tetragonal Sr<sub>2</sub>CaWO<sub>6</sub> by GGA-PBEsol -> unit-cell volume 274.4 Å³, number of atoms in the cell 20
brookite TiO2 in Pbca by r²SCAN -> unit-cell volume (Z = 8) 257.3 Å³
tetragonal TaAu<sub>6</sub>Al in P4/mmm by PET-OMat-S (machine-learned potential) -> unit-cell volume (8 atoms) 142.2 Å³
tetragonal titanium disulfide in P4<sub>2</sub>/mnm by HISS -> unit-cell volume (Z = 2) 115.6 Å³
3R-ScCuO<sub>2</sub> by OFR2 -> unit-cell volume (hexagonal axes, Z = 3) 151.6 Å³
NbWRu2Ni4Si10 in C2 by r²SCAN -> unit-cell volume 514.5 Å³, number of formula units Z 2
triclinic RaV<sub>2</sub>(P<sub>2</sub>O<sub>7</sub>)<sub>2</sub> in P-1 by r2SCAN+U -> unit-cell volume (21 atoms) 292.1 Å³
orthorhombic CaNi<sub>3</sub>Cu<sub>2</sub> in Cmmm by PET-OMat-S (machine-learned potential) -> unit-cell volume (12 atoms) 169.1 Å³
trigonal Ba<sub>2</sub>HfNbTe<sub>6</sub> in P3 by r²SCAN -> unit-cell volume 2077 Å³, number of atoms in the cell 60
SbSe2 in C2/m by HSE06+D3 -> unit-cell volume (24 atoms) 601.9 Å³
tetragonal CaZrPb<sub>2</sub>O<sub>6</sub> in P4mm by MACE-MPA-0 (machine-learned potential) (remark: doubtful: it relaxed to a cell whose proportions differ from the given one's by over 8%) -> unit-cell volume 166.2 Å³, number of atoms in the cell 10
rhombohedral K<sub>2</sub>Li<sub>6</sub>Pd in R-3m by r²SCAN -> unit-cell volume (hexagonal axes, 27 atoms) 795.7 Å³
cubic Cs<sub>2</sub>NaIrO<sub>6</sub> in Fm-3m by MACE-MPA-0 (machine-learned potential) -> unit-cell volume 696.0 Å³, number of formula units Z 4
rhombohedral Pa<sub>2</sub>Ru<sub>3</sub>Si in R-3m by r²SCAN -> unit-cell volume (hexagonal axes, Z = 3) 306.9 Å³
B2NP in P-6m2 by GFN1-xTB (tight binding) (remark: doubtful: it relaxed to a cell whose proportions differ from the given one's by over 8%) -> unit-cell volume (Z = 1) 46.92 Å³
Ba4PtSeI2 in P2/m by GGA-PBEsol -> unit-cell volume (Z = 1) 305.0 Å³